Calculated properties

compound  symmetry  theory  result
Sc-Ni-Ga compound Sc<sub>5</sub>NiGa<sub>2</sub>  Pbam, no. 55  r²SCAN  Sc 3d PDOS per atom integrated over occupied states 1.8; occupied Sc 3d band center relative to the Fermi level -1.55 eV; Ni 3d PDOS per atom integrated over occupied states 8.9; occupied Ni 3d band center relative to the Fermi level -2.33 eV; Ga 4s PDOS per atom integrated over occupied states 1.3; occupied Ga 4s band center relative to the Fermi level -6.40 eV
Sr-In-Sn compound Sr<sub>3</sub>In<sub>2</sub>Sn  Cmmm, no. 65  r²SCAN  Sn 5p PDOS per atom integrated over occupied states 3.7; occupied Sn 5p band center relative to the Fermi level -1.45 eV
SrRhGa2  Pnma  r²SCAN  Rh 4d PDOS per atom integrated over occupied states 8.5; occupied Rh 4d band center relative to the Fermi level -2.56 eV; Ga 4s PDOS per atom integrated over occupied states 1.2; occupied Ga 4s band center relative to the Fermi level -6.75 eV; Ga 4p PDOS per atom integrated over occupied states 2.3; occupied Ga 4p band center relative to the Fermi level -2.84 eV
Cr<sub>2</sub>MnGeN  I4/mcm, no. 140  r²SCAN  Ge 4p PDOS per atom integrated over occupied states 3.2; occupied Ge 4p band center relative to the Fermi level -3.59 eV; N 2p PDOS per atom integrated over occupied states 4.2; occupied N 2p band center relative to the Fermi level -5.97 eV
calcium platinum boride CaPt<sub>4</sub>B  P6/mmm, no. 191  r²SCAN  Pt 5d PDOS per atom integrated over occupied states 9.0; occupied Pt 5d band center relative to the Fermi level -3.36 eV; B 2p PDOS per atom integrated over occupied states 2.6; occupied B 2p band center relative to the Fermi level -5.35 eV
NaTl<sub>2</sub>AsI<sub>6</sub>  R3, no. 146  r2SCAN+rVV10  I 5p PDOS per atom integrated over occupied states 5.3; occupied I 5p band center relative to the valence band maximum -1.50 eV
Ti<sub>3</sub>NiPt<sub>2</sub>Ga<sub>2</sub>Al  Amm2, no. 38  r²SCAN  Ga 4s PDOS per atom integrated over occupied states 1.2; occupied Ga 4s band center relative to the Fermi level -7.27 eV; Ga 4p PDOS per atom integrated over occupied states 2.5; occupied Ga 4p band center relative to the Fermi level -3.58 eV; Al 3p PDOS per atom integrated over occupied states 2.5; occupied Al 3p band center relative to the Fermi level -3.56 eV
C<sub>15</sub>H<sub>14</sub>CuIN<sub>6</sub>O<sub>2</sub>  P-1, no. 2  r2SCAN+rVV10  Cu 3d PDOS per atom integrated over occupied states 9.8; occupied Cu 3d band center relative to the valence band maximum -0.91 eV; C 2p PDOS per atom integrated over occupied states 2.6; occupied C 2p band center relative to the valence band maximum -6.24 eV; O 2p PDOS per atom integrated over occupied states 3.8; occupied O 2p band center relative to the valence band maximum -5.97 eV
Cu7Si  Fm-3m  r²SCAN  Cu 3d PDOS per atom integrated over occupied states 9.8; occupied Cu 3d band center relative to the Fermi level -3.35 eV; Si 3p PDOS per atom integrated over occupied states 3.4; occupied Si 3p band center relative to the Fermi level -4.64 eV
Ba-Mg-Au-Ga compound BaMgAu<sub>4</sub>Ga<sub>2</sub>  R-3m, no. 166  r²SCAN  Ba 5p PDOS per atom integrated over occupied states 6.0; occupied Ba 5p band center relative to the Fermi level -13.63 eV; Au 5d PDOS per atom integrated over occupied states 9.7; occupied Au 5d band center relative to the Fermi level -4.84 eV; Ga 4s PDOS per atom integrated over occupied states 1.5; occupied Ga 4s band center relative to the Fermi level -6.18 eV
Sc-Ni-Ag compound Sc<sub>6</sub>Ni<sub>2</sub>Ag  Immm, no. 71  r²SCAN  Sc 3d PDOS per atom integrated over occupied states 1.9; occupied Sc 3d band center relative to the Fermi level -1.32 eV; Ni 3d PDOS per atom integrated over occupied states 8.9; occupied Ni 3d band center relative to the Fermi level -2.29 eV; Ag 4d PDOS per atom integrated over occupied states 9.7; occupied Ag 4d band center relative to the Fermi level -5.24 eV
iron orthovanadate  Pnc2, no. 30  r2SCAN+U  Fe 3d PDOS per atom integrated over occupied states 5.6; occupied Fe 3d band center relative to the valence band maximum -5.70 eV; V 3d PDOS per atom integrated over occupied states 2.8; occupied V 3d band center relative to the valence band maximum -3.73 eV; O 2p PDOS per atom integrated over occupied states 4.9; occupied O 2p band center relative to the valence band maximum -2.83 eV
La2Ru3RhSi4  P-4m2  r²SCAN  La 5d PDOS per atom integrated over occupied states 2.1; occupied La 5d band center relative to the Fermi level -2.89 eV; La 4f PDOS per atom integrated over occupied states 0.2; occupied La 4f band center relative to the Fermi level -2.11 eV; Ru 4d PDOS per atom integrated over occupied states 7.5; occupied Ru 4d band center relative to the Fermi level -2.58 eV
iron rhodium boride FeRh<sub>2</sub>B  Pnma, no. 62  r²SCAN  Fe 3d PDOS per atom integrated over occupied states 6.4; occupied Fe 3d band center relative to the Fermi level -3.83 eV; Rh 4d PDOS per atom integrated over occupied states 8.3; occupied Rh 4d band center relative to the Fermi level -3.32 eV; B 2p PDOS per atom integrated over occupied states 2.5; occupied B 2p band center relative to the Fermi level -4.81 eV
Sc-Hf-Pd-Ga compound ScHfPd<sub>4</sub>Ga<sub>2</sub>  P-6m2, no. 187  r²SCAN  Ga 4s PDOS per atom integrated over occupied states 1.2; occupied Ga 4s band center relative to the Fermi level -6.82 eV; Ga 4p PDOS per atom integrated over occupied states 2.4; occupied Ga 4p band center relative to the Fermi level -3.10 eV
actinium magnesium tin sulfide Ac<sub>2</sub>MgSnS<sub>6</sub>  P2<sub>1</sub>/c, no. 14  r²SCAN  S 3p PDOS per atom integrated over occupied states 4.8; occupied S 3p band center relative to the valence band maximum -1.70 eV